With r²SCAN+rVV10, we obtain for NiV2Se5 [Cmcm, orthorhombic] a dNN(Ni–Se) of 2.28 Å and a dNN(V–Se) of 2.45 Å.
Calculations on KMnSbI6 [P312] with r²SCAN+U+rVV10 yield a dNN(Mn–I) of 2.92 Å, a dNN(Sb–I) of 3.03 Å and a dNN(K–I) of 3.44 Å.
Calculations on LaMgIrSi2 [I-4m2] with DFT (r2SCAN) yield a closest Si–Si contact distance of 2.47 Å, a dNN(Ir–Si) of 2.54 Å, a dNN(Mg–Si) of 2.54 Å and a dNN(La–Si) of 3.19 Å.
Calculations on CsScCrCl6 [C2, monoclinic] with r²SCAN+U+rVV10 yield a dNN(Cr–Cl) of 2.39 Å, a dNN(Sc–Cl) of 2.43 Å and a dNN(Cs–Cl) of 3.41 Å.
With DFT (r2SCAN), we obtain for Th2Au3Ga [Pmm2] a dNN(Au–Ga) of 2.63 Å, a closest Au–Au contact distance of 2.78 Å and a dNN(Th–Au) of 3.17 Å.
With DFT (r2SCAN), we obtain for BaLaTcN4 [P2_1/m, monoclinic] a dNN(Tc–N) of 1.78 Å, a dNN(La–N) of 2.49 Å and a dNN(Ba–N) of 2.85 Å.
Calculations on Ba5InBr5 [C2/m, monoclinic] with r²SCAN+rVV10 yield a dNN(Ba–In) of 3.32 Å and a dNN(Ba–Br) of 3.33 Å.
With DFT (r2SCAN), we obtain for Rb3NaMg2Pb2 [Pm, monoclinic] a dNN(Mg–Pb) of 2.83 Å, a dNN(Na–Pb) of 3.39 Å and a dNN(Rb–Pb) of 3.75 Å.